Calculated properties

monoclinic CuSc₂SbTe₂ [P2/m] by r²SCAN+rVV10 => volume of the conventional unit cell 301.3 Å³, number of atoms in the cell 12
triclinic La₂CuCrO₆ [P1̄] by r²SCAN+U => volume of the conventional unit cell 119.3 Å³, number of atoms in the cell 10
Sr2Au2Al [C2/m] by r²SCAN => volume of the conventional unit cell 534.0 Å³, number of atoms in the cell 20
hexagonal YGa₂ [P6/mmm] by DFT-LDA => volume of the conventional unit cell (3 atoms) 58.60 Å³
cubic YIr₄In [F4̄3m] by GAM => volume of the conventional unit cell (24 atoms) 426.1 Å³
MgCdSeTe [R3m] by PBEsol+D3 => volume of the conventional unit cell (hexagonal axes) 356.7 Å³, number of atoms in the cell 12
tetragonal LaYLu₂O₆ [P4/mmm] by r²SCAN => volume of the conventional unit cell (Z = 1) 148.5 Å³
trigonal Sr₄ZrTiGe₂O₁₂ [P3₂21] by r²SCAN => volume of the conventional unit cell (60 atoms) 720.0 Å³
CaY2Te4 [R-3m] by r²SCAN+rVV10 => volume of the conventional unit cell (hexagonal axes) 718.4 Å³, number of atoms in the cell 21
CaBeSi2O6 [C2/c] by r²SCAN => volume of the conventional unit cell (40 atoms) 462.4 Å³
cubic MnMo [Pm3̄m] by DFT-LDA => volume of the conventional unit cell (Z = 1) 25.21 Å³
tetragonal AgAl₇ [P4/mmm] by HSE => volume of the conventional unit cell 132.2 Å³, number of atoms in the cell 8
tetragonal SrGaAlS₄ [P4/nbm] by GGA-PBEsol => volume of the conventional unit cell 317.9 Å³, number of formula units Z 2
Ti2W5 [C2/m] by EAM (force field) => volume of the conventional unit cell (Z = 2) 228.2 Å³
monoclinic Sr₂YScCu₄Zn₄ [C2/m] by GGA-PBEsol => volume of the conventional unit cell 477.9 Å³, number of formula units Z 2
monoclinic K₂C₂O₄·H₂O [C2/c] by r²SCAN+rVV10 => volume of the conventional unit cell 538.1 Å³, number of formula units Z 4
monoclinic CsLuO₂ [P2₁/m] by r²SCAN+rVV10 => volume of the conventional unit cell (Z = 12) 904.3 Å³
V4Ni [Fmmm] by GGA-PBEsol => volume of the conventional unit cell (20 atoms) 247.0 Å³
trigonal HgSbO₃ [P3̄1m] by r²SCAN => volume of the conventional unit cell (Z = 2) 183.4 Å³
monoclinic Na₄NbO₄ [P2/c] by r²SCAN => volume of the conventional unit cell 505.4 Å³, number of formula units Z 4
tetragonal Sr₂HfSnO₆ [P4/mmm] by GGA-PBE => volume of the conventional unit cell (Z = 1) 140.4 Å³
cubic Li₃VSe₄ [P4̄3m] by PET-OMat-S (machine-learned potential) => volume of the conventional unit cell (8 atoms) 239.6 Å³, volume per atom 29.95 Å³
demicheleite-(I) (BiSI) [Pnma] by PBE+D3(BJ) => volume of the conventional unit cell (12 atoms) 358.3 Å³, volume per atom 29.86 Å³
trigonal Pt₃Al₅Ge [P3m1] by r²SCAN => volume of the conventional unit cell 154.3 Å³, number of formula units Z 1
tetragonal Ag₃Pd [I4/mmm] by r²SCAN => volume of the conventional unit cell (8 atoms) 132.8 Å³
ZrSc5Ru8In2 [P2/m] by HSE => volume of the conventional unit cell (16 atoms) 260.8 Å³
monoclinic Sr₂ZrSnO₆ [C2/m] by rigid-ion Morse (force field) => volume of the conventional unit cell 274.9 Å³, number of formula units Z 2
orthorhombic Hf₃AlN₂ [Immm] by HISS+SOC => volume of the conventional unit cell (Z = 2) 175.4 Å³
rhombohedral Mg₄ZnSe₅ [R3m] by HSE => volume of the conventional unit cell (hexagonal axes) 768.4 Å³, number of formula units Z 3
rhombohedral AgSbTe₃ [R3̄m] by r²SCAN+rVV10 => volume of the conventional unit cell (hexagonal axes, 30 atoms) 858.0 Å³
rhombohedral CaAgF₃ [R3c] by SevenNet-l3i5 (machine-learned potential) => volume of the conventional unit cell (hexagonal axes, Z = 6) 491.7 Å³, volume per atom 16.39 Å³
orthorhombic KNa₂VO₃ [Pnma] by PBE+U => volume of the conventional unit cell (Z = 4) 443.8 Å³